Simulation summary

We ran r²SCAN on BaZn2Si2 (I4/mmm) and found that its entropy of lattice vibrations at 50 K is 18.0 J/(mol K), its entropy of lattice vibrations at 100 K is 59.0 J/(mol K), its entropy of lattice vibrations at 200 K is 125.0 J/(mol K), its entropy of lattice vibrations at 298 K is 170.0 J/(mol K), its entropy of lattice vibrations at 600 K is 254.0 J/(mol K) and its entropy of lattice vibrations at 1000 K is 317.5 J/(mol K). When CuAl:Ga (2 Ga_Al per 10 Al sites) is calculated with r²SCAN, the relative formation volume ΔVf/V_elements is -2.08 %, the formation energy is -0.211 eV/atom and the energy above the convex hull of competing phases is 0.0013 eV/atom. When HfVPt6 (P4/mmm) is calculated with r²SCAN, the energy above the hull (EAH) is 16 meV per atom, the cohesive energy (E_coh) is 6.46 eV/atom, the total DOS at the Fermi energy is 0.47 per eV per atom, the bare linear specific-heat coefficient γb is 8.88 mJ/(mol K²), the density ρ is 18.75 g/cm³ and the formation energy per atom including spin-orbit coupling is -0.799 eV/atom. When Ca3La3Au4 (Amm2) is calculated with r²SCAN, the energy above the hull (EAH) is 12 meV per atom, the cohesive energy (E_coh) is 3.91 eV/atom, the total DOS at the Fermi energy is 0.90 per eV per atom, the bare linear specific-heat coefficient γb is 21.3 mJ/(mol K²), the density ρ is 7.69 g/cm³ and the formation energy per atom including spin-orbit coupling is -0.757 eV/atom.